According to vdW-DF-cx, barium nitride hydride (space group #164) has a cell volume (4 atoms) of 89.74 Å³. At the DFT (PBEsol) level, ZrGa2Al (space group #119) shows a cell volume (8 atoms) of 135.8 Å³. According to HSE06 hybrid DFT, Pd5Cu3 (space group #123) has a cell volume of 111.1 Å³ and a number of formula units Z of 1. At the r2SCAN meta-GGA level, Ba3Ru2O9 (space group #167) shows a cell volume (hexagonal axes, 84 atoms) of 1207 Å³. At the GFN1-xTB (tight binding) level, ZrTi3V2N6 (space group #25) shows a cell volume of 104.1 Å³, a number of formula units Z of 1 and a volume per atom of 8.678 Å³. According to MACE-MPA-0 (machine-learned potential), La4AlGa3O12 (space group #148) has a cell volume (hexagonal axes) of 713.4 Å³, a number of formula units Z of 3 and a volume per atom of 11.89 Å³. At the r2SCAN+rVV10 level, Be3BC (space group #166) shows a cell volume (hexagonal axes, 30 atoms) of 204.6 Å³ and a volume per atom of 6.820 Å³. According to r2SCAN+U, Na2Mn(AsO4)(CO3) (space group #11) has a cell volume (Z = 2) of 318.5 Å³ and a volume per atom of 13.27 Å³.